DFT results

Compound, Symmetry, Method, Result
tetragonal Y-Ni-Zn-Ga compound Y2Ni4ZnGa3, P-4m2, r2SCAN, ρ × λ (worst axis) 17.8 ×10⁻¹⁶ Ω m²
YInSe3, P3m1, HSE06, calculated E_g^dir 1.45 eV; calculated energy gap including spin-orbit interaction 1.30 eV; calculated spin-orbit-corrected direct band-gap energy 1.30 eV
monoclinic barium lead manganese chloride BaPb2MnCl8, P2/m, r2SCAN+U+rVV10, b-axis electron effective mass 0.41 m₀; effective mass of electrons at an angle of 13° to the crystallographic c axis 1.0 m₀; electron mass in a direction 13° away from the perpendicular to the b–c plane 4.9 m₀
tetragonal Ba-Pd-In-Sn compound Ba2Pd3In4Sn, P-4m2, r2SCAN, calculated energy gap including spin-orbit interaction 0.00 eV